Computed values

Task: estimate the PBEsol+DMFT result for SrRuO$_3$ (space group I4/mcm) (uniaxial strain ∥ [001]: +2%, transverse dimensions constant).
Answer: maximum dynamically screened moment of a d shell in the paramagnetic state 1.229 μ_B, largest equal-time local magnetic moment of any d shell 1.861 μ_B and quasiparticle mass enhancement factor m*/m$_b$ 2.651

Q: What does PBEsol+DMFT give for Hf6RhGa2 (space group P-62m)?
A: The maximum dynamically screened moment of a d shell in the paramagnetic state is 0.048 μ_B, the largest equal-time local magnetic moment of any d shell is 1.243 μ_B and the quasiparticle mass enhancement factor m*/m$_b$ is 1.004.

Q: What does PBEsol+DMFT give for Ru$_4$Al$_3$Ge$_3$ (space group Cmmm)?
A: The maximum dynamically screened moment of a d shell in the paramagnetic state is 0.181 μ_B, the largest equal-time local magnetic moment of any d shell is 1.429 μ_B and the quasiparticle mass enhancement factor m*/m$_b$ is 1.196.

Task: estimate the PBEsol+DMFT result for Rh2PdPtO4 (space group P2/m, no. 10).
Answer: maximum dynamically screened moment of a d shell in the paramagnetic state 0.157 μ_B, largest equal-time local magnetic moment of any d shell 1.030 μ_B and quasiparticle mass enhancement factor m*/m$_b$ 1.182